Calculated properties

Co₄Ni₇Ir in P1̄ by r2SCAN meta-GGA -> energy above hull 16 meV/atom, cohesive energy 4.89 eV/atom, states at Fermi level 0.86 per eV per atom, unenhanced Sommerfeld coefficient 24.4 mJ/(mol K²), density 10.57 g/cm³, formation energy with spin-orbit coupling -0.006 eV/atom
SrMnNiP₂ in I4̄m2 by r2SCAN meta-GGA -> energy above hull 38 meV/atom, cohesive energy 4.19 eV/atom, states at Fermi level 0.35 per eV per atom, unenhanced Sommerfeld coefficient 4.10 mJ/(mol K²), density 4.88 g/cm³
Ti₆MoCo₅ in Cmmm by r2SCAN meta-GGA -> energy above hull 10 meV/atom, cohesive energy 5.13 eV/atom, states at Fermi level 0.50 per eV per atom, unenhanced Sommerfeld coefficient 14.0 mJ/(mol K²), density 6.86 g/cm³
Ca₃In₄Ge₂ in P6̄2m by r2SCAN meta-GGA -> energy above hull 42 meV/atom, cohesive energy 3.16 eV/atom, states at Fermi level 0.38 per eV per atom, unenhanced Sommerfeld coefficient 8.01 mJ/(mol K²), density 5.29 g/cm³
TiNbNi in Fmmm by r2SCAN meta-GGA -> energy above hull 22 meV/atom, cohesive energy 5.50 eV/atom, states at Fermi level 0.86 per eV per atom, unenhanced Sommerfeld coefficient 6.09 mJ/(mol K²), density 7.33 g/cm³
Ca₂HfPt₇As₃ in I4̄m2 by r2SCAN meta-GGA -> energy above hull 5 meV/atom, cohesive energy 5.52 eV/atom, states at Fermi level 0.29 per eV per atom, unenhanced Sommerfeld coefficient 9.0 mJ/(mol K²), density 12.81 g/cm³, formation energy with spin-orbit coupling -0.961 eV/atom
Ca₂Rh₅Si₄ in Fmmm by r2SCAN meta-GGA -> energy above hull 80 meV/atom, cohesive energy 5.49 eV/atom, states at Fermi level 0.44 per eV per atom, unenhanced Sommerfeld coefficient 11.6 mJ/(mol K²), density 6.27 g/cm³
VCrC in Fdd2 by r2SCAN meta-GGA -> energy above hull 132 meV/atom, cohesive energy 5.53 eV/atom, states at Fermi level 0.58 per eV per atom, unenhanced Sommerfeld coefficient 4.08 mJ/(mol K²), density 6.12 g/cm³
Au₅SiSb in P4/mmm by r2SCAN meta-GGA -> energy above hull 83 meV/atom, cohesive energy 3.42 eV/atom, states at Fermi level 0.24 per eV per atom, unenhanced Sommerfeld coefficient 3.92 mJ/(mol K²), density 14.31 g/cm³, formation energy with spin-orbit coupling 0.061 eV/atom
BaNi₂Ge in Pmmn by r2SCAN meta-GGA -> energy above hull 19 meV/atom, cohesive energy 4.20 eV/atom, states at Fermi level 0.48 per eV per atom, unenhanced Sommerfeld coefficient 4.48 mJ/(mol K²), density 6.64 g/cm³
AmSe₂I₂ in P1̄ by r2SCAN+rVV10 -> energy above hull 66 meV/atom, cohesive energy 3.16 eV/atom, states at Fermi level 0.30 per eV per atom, unenhanced Sommerfeld coefficient 3.60 mJ/(mol K²), density 6.21 g/cm³, formation energy with spin-orbit coupling -0.995 eV/atom
Y₂FeAu in P4/mmm by r2SCAN meta-GGA -> energy above hull 195 meV/atom, cohesive energy 4.42 eV/atom, states at Fermi level 0.80 per eV per atom, unenhanced Sommerfeld coefficient 7.60 mJ/(mol K²), density 8.10 g/cm³, formation energy with spin-orbit coupling -0.351 eV/atom
Nb₃AlC in Cmcm by r2SCAN meta-GGA -> energy above hull 5 meV/atom, cohesive energy 6.62 eV/atom, states at Fermi level 0.41 per eV per atom, unenhanced Sommerfeld coefficient 4.80 mJ/(mol K²), density 7.01 g/cm³
Ta₂NbSe₂S₄ in P3m1 by r2SCAN+rVV10 -> energy above hull 22 meV/atom, cohesive energy 5.69 eV/atom, states at Fermi level 0.41 per eV per atom, unenhanced Sommerfeld coefficient 8.73 mJ/(mol K²), density 6.46 g/cm³, formation energy with spin-orbit coupling -1.117 eV/atom
CrZrTi₂S₆ in R3 by r2SCAN meta-GGA -> energy above hull 71 meV/atom, cohesive energy 5.11 eV/atom, states at Fermi level 0.35 per eV per atom, unenhanced Sommerfeld coefficient 8.4 mJ/(mol K²), density 3.81 g/cm³
CuAu₆Al₂ in Fmmm by r2SCAN meta-GGA -> energy above hull 1 meV/atom, cohesive energy 3.75 eV/atom, states at Fermi level 0.27 per eV per atom, unenhanced Sommerfeld coefficient 5.76 mJ/(mol K²), density 14.85 g/cm³, formation energy with spin-orbit coupling -0.247 eV/atom
Y₃IrGe₃ in C2/m by r2SCAN meta-GGA -> energy above hull 12 meV/atom, cohesive energy 5.44 eV/atom, states at Fermi level 0.52 per eV per atom, unenhanced Sommerfeld coefficient 8.54 mJ/(mol K²), density 7.56 g/cm³, formation energy with spin-orbit coupling -0.991 eV/atom
TaNiSe2 in P21/c by r2SCAN+rVV10 -> energy above hull 75 meV/atom, cohesive energy 5.32 eV/atom, states at Fermi level 0.26 per eV per atom, unenhanced Sommerfeld coefficient 2.48 mJ/(mol K²), density 8.56 g/cm³, formation energy with spin-orbit coupling -0.659 eV/atom
ordered Mg₀.₂₅Zn₀.₇₅Au in P4/mmm by r2SCAN meta-GGA -> energy above hull 7 meV/atom, cohesive energy 2.80 eV/atom, states at Fermi level 0.24 per eV per atom, unenhanced Sommerfeld coefficient 1.12 mJ/(mol K²), density 13.06 g/cm³, formation energy with spin-orbit coupling -0.331 eV/atom
La₃Ni₆Sb₅ in Pmmn by r2SCAN meta-GGA -> energy above hull 36 meV/atom, cohesive energy 4.46 eV/atom, states at Fermi level 0.64 per eV per atom, unenhanced Sommerfeld coefficient 21.1 mJ/(mol K²), density 8.06 g/cm³, formation energy with spin-orbit coupling -0.712 eV/atom
ordered Mg₂In₀.₅Ga₀.₅ in C2/m by r2SCAN meta-GGA -> energy above hull 58 meV/atom, cohesive energy 2.10 eV/atom, states at Fermi level 0.30 per eV per atom, unenhanced Sommerfeld coefficient 2.13 mJ/(mol K²), density 3.68 g/cm³
NiNTe in Immm by r2SCAN+rVV10 -> energy above hull 117 meV/atom, cohesive energy 4.11 eV/atom, states at Fermi level 0.71 per eV per atom, unenhanced Sommerfeld coefficient 5.01 mJ/(mol K²), density 5.30 g/cm³, formation energy with spin-orbit coupling -0.034 eV/atom
Sc4BCl5 in C2/m by r2SCAN meta-GGA -> energy above hull 0.0 meV/atom, cohesive energy 4.78 eV/atom, states at Fermi level 0.39 per eV per atom, unenhanced Sommerfeld coefficient 9.1 mJ/(mol K²), density 2.97 g/cm³
Nb₁₄VSn in P4/mmm by r2SCAN meta-GGA -> energy above hull 40 meV/atom, cohesive energy 6.15 eV/atom, states at Fermi level 1.12 per eV per atom, unenhanced Sommerfeld coefficient 42.2 mJ/(mol K²), density 8.46 g/cm³, formation energy with spin-orbit coupling -0.025 eV/atom
Ag6MoBr12 in R-3 by r2SCAN+rVV10 -> energy above hull 28 meV/atom, cohesive energy 2.70 eV/atom, states at Fermi level 0.25 per eV per atom, unenhanced Sommerfeld coefficient 11.0 mJ/(mol K²), density 5.58 g/cm³
Mg₂In₃Sn₃ in Pmmm by r2SCAN meta-GGA -> energy above hull 106 meV/atom, cohesive energy 2.54 eV/atom, states at Fermi level 0.41 per eV per atom, unenhanced Sommerfeld coefficient 7.68 mJ/(mol K²), density 6.22 g/cm³, formation energy with spin-orbit coupling 0.009 eV/atom
Sr₃Pt₄Ga₄ in I4̄3m by r2SCAN meta-GGA -> energy above hull 22 meV/atom, cohesive energy 4.49 eV/atom, states at Fermi level 0.31 per eV per atom, unenhanced Sommerfeld coefficient 8.1 mJ/(mol K²), density 9.12 g/cm³, formation energy with spin-orbit coupling -0.884 eV/atom
TiGeAs in P4/nmm by r2SCAN meta-GGA -> energy above hull 129 meV/atom, cohesive energy 4.39 eV/atom, states at Fermi level 0.35 per eV per atom, unenhanced Sommerfeld coefficient 2.46 mJ/(mol K²), density 6.52 g/cm³
RbYCu₂Sb₂ in P3̄m1 by r2SCAN+rVV10 -> energy above hull 8 meV/atom, cohesive energy 3.82 eV/atom, states at Fermi level 0.18 per eV per atom, unenhanced Sommerfeld coefficient 2.58 mJ/(mol K²), density 5.76 g/cm³, formation energy with spin-orbit coupling -0.650 eV/atom
Ca₂GaSbP in P2₁/m by r2SCAN+rVV10 -> energy above hull 120 meV/atom, cohesive energy 3.68 eV/atom, states at Fermi level 0.38 per eV per atom, unenhanced Sommerfeld coefficient 4.50 mJ/(mol K²), density 3.77 g/cm³, formation energy with spin-orbit coupling -0.924 eV/atom
RhPd₁₄Pt in Amm2 by r2SCAN meta-GGA -> energy above hull 26 meV/atom, cohesive energy 4.26 eV/atom, states at Fermi level 1.19 per eV per atom, unenhanced Sommerfeld coefficient 45.0 mJ/(mol K²), density 12.39 g/cm³, formation energy with spin-orbit coupling 0.018 eV/atom
TaNb₆In in Pm3̄ by r2SCAN meta-GGA -> energy above hull 0.0 meV/atom, cohesive energy 6.18 eV/atom, states at Fermi level 0.73 per eV per atom, unenhanced Sommerfeld coefficient 13.68 mJ/(mol K²), density 9.57 g/cm³, formation energy with spin-orbit coupling -0.068 eV/atom